Calculated properties

r2SCAN run on PtTiSi (P21/m, no. 11) finished: mean interband ε″ (800–2500 nm) = 28
r2SCAN run on Rh2AcSi (Cmcm, no. 63) finished: mean interband ε″ (800–2500 nm) = 31
r2SCAN run on PtCaBaSi3 (Fmmm, no. 69) finished: mean interband ε″ (800–2500 nm) = 21
r2SCAN run on AgLaCaSi3 (Fmmm, no. 69) finished: mean interband ε″ (800–2500 nm) = 17
r2SCAN run on orthorhombic Ni10Zr7 (Cmce, no. 64) finished: mean interband ε″ (800–2500 nm) = 50
r2SCAN run on AcIrBeN (P4/nmm) finished: mean interband ε″ (800–2500 nm) = 15
r2SCAN run on TiMo2GaC2 (P63/mmc) finished: mean interband ε″ (800–2500 nm) = 29
r2SCAN run on Al2Ti4ON (P-3m1, no. 164) finished: mean interband ε″ (800–2500 nm) = 29
r2SCAN run on NiTiP (P21/m, no. 11) finished: mean interband ε″ (800–2500 nm) = 30
r2SCAN run on Mo2WNb (P4/mmm, no. 123) finished: mean interband ε″ (800–2500 nm) = 28
r2SCAN run on Sn2ZnAgBa (I-4m2, no. 119) finished: mean interband ε″ (800–2500 nm) = 16
r2SCAN run on CuSe2 (C2/m, no. 12) finished: mean interband ε″ (800–2500 nm) = 8.2
r2SCAN run on CoYSi3 (Cmmm, no. 65) finished: mean interband ε″ (800–2500 nm) = 21
r2SCAN run on Al2Au8Y (C2/m, no. 12) finished: mean interband ε″ (800–2500 nm) = 47
r2SCAN run on CuAu4Al (Cmmm) finished: mean interband ε″ (800–2500 nm) = 27
r2SCAN run on Al10Ir2Ca (Cmcm, no. 63) finished: mean interband ε″ (800–2500 nm) = 34
r2SCAN run on GaZn2Sr4Si5 (P-6m2, no. 187) finished: mean interband ε″ (800–2500 nm) = 11
r2SCAN run on Pt5Pd4Sc4 (I4/m, no. 87) finished: mean interband ε″ (800–2500 nm) = 35
r2SCAN run on Rh5WMg2B2 (P4/mbm, no. 127) finished: mean interband ε″ (800–2500 nm) = 30